Ba$_6$RuOsN$_6$O [R3]; r2SCAN+D3(BJ) (remark: doubtful: the cell isn't fully relaxed; another spin order may be lower); magnetic moment per formula unit: 4.00 μB
La$_4$Sn$_2$Bi [I$\bar{4}$2d]; r²SCAN; magnetic moment per formula unit: 0.8 μB
ScAcS$_3$ [Pnma]; r2SCAN+rVV10; magnetic moment per formula unit: 0.00 μB
Ba2ReO4 [I4/mmm]; HSE06; magnetic moment per formula unit: 0.00 μB
CoMn$_2$Ni [P4/mmm]; r2SCAN+SOC (remark: not the ground state); magnetic moment per formula unit: 8.46 μB
V$_2$AlGaO$_6$ [R3]; PW91; magnetic moment per formula unit: 4.0 μB
La$_2$Co$_2$O$_5$ [Pnma]; r2SCAN+U; magnetic moment per formula unit: 0.00 μB
CuHfZr$_3$Ta$_3$O$_{16}$ [P1]; r²SCAN; magnetic moment per formula unit: 0.00 μB
Zn$_3$InAlO$_6$ [R3m]; HSE06; magnetic moment per formula unit: 0.00 μB
Hg$_8$Cd$_7$PdO$_{16}$ [C2/m]; PBEsol (remark: the magnetic order is undecided); magnetic moment per formula unit: 0.45 μB
GeSi$_3$ [R$\bar{3}$m]; r²SCAN; magnetic moment per formula unit: 0.00 μB
Cs$_2$KSbBr$_6$ [Fm$\bar{3}$m]; r2SCAN+rVV10; magnetic moment per formula unit: 0.00 μB